Calculated properties

[r²SCAN, harmonic] Ag (silver) (#12): lowest Γ-point optical phonon frequency (r2SCAN, negative if imaginary) = 6 cm^-1, frequency of the top phonon branch at Γ at the r2SCAN level, ignoring LO-TO splitting = 177 cm^-1, lowest r2SCAN vibrational frequency among modes that double the unit cell (negative for an imaginary mode) = -9 cm^-1, largest imaginary phonon frequency (r2SCAN, given as negative, 0 if none) = -9 cm^-1, max. phonon freq. (r2SCAN) = 184 cm^-1